Calculated properties

[DFT-r2SCAN] U2Pt2In (space group P4/mbm): max. atomic-sphere spin moment m_s = 2.17 μB, energy by which the best altermagnetic configuration is favored over the best non-altermagnetic one = -13 meV per magnetic atom
[r2SCAN+U] MgFe2Mo2O8Cl2 (space group C2/m): max. atomic-sphere spin moment m_s = 3.40 μB
[r2SCAN+rVV10] AgOF2 (space group C2): max. atomic-sphere spin moment m_s = 0.56 μB, energy by which the best altermagnetic configuration is favored over the best non-altermagnetic one = -245 meV per magnetic atom
[DFT-r2SCAN] CrY2S4 (space group Pca21): max. atomic-sphere spin moment m_s = 3.42 μB, mean spin-splitting energy over the uppermost 1 eV of the occupied bands = 0.003 eV, average spin splitting within 1 eV above the conduction band minimum = 0.006 eV, energy by which the best altermagnetic configuration is favored over the best non-altermagnetic one = 0.8 meV per magnetic atom
[r2SCAN+rVV10] NpBr2Cl3 (space group Imm2): max. atomic-sphere spin moment m_s = 2.22 μB
[DFT-r2SCAN] Tc2La3O10 (space group C2/m): max. atomic-sphere spin moment m_s = 0.21 μB
[r2SCAN+U] MnH2P2O7 (space group C2/c): max. atomic-sphere spin moment m_s = 4.21 μB, energy by which the best altermagnetic configuration is favored over the best non-altermagnetic one = -0.3 meV per magnetic atom
[r2SCAN+U] K2CoWO10P2 (space group P41212): max. atomic-sphere spin moment m_s = 2.62 μB, mean spin-splitting energy over the uppermost 1 eV of the occupied bands = 0.006 eV, average spin splitting within 1 eV above the conduction band minimum = 0.007 eV, energy by which the best altermagnetic configuration is favored over the best non-altermagnetic one = 0.0 meV per magnetic atom
[DFT-r2SCAN] Ti4ScSe8 (space group C2): max. atomic-sphere spin moment m_s = 0.78 μB
[DFT-r2SCAN] CoVGe (space group Pnma): max. atomic-sphere spin moment m_s = 1.51 μB, energy by which the best altermagnetic configuration is favored over the best non-altermagnetic one = -2.8 meV per magnetic atom
[DFT-r2SCAN] GaIn2CoLa6 (space group R-3): max. atomic-sphere spin moment m_s = 1.58 μB
[r2SCAN+U] SrLaMnTiO6 (space group P1): max. atomic-sphere spin moment m_s = 3.31 μB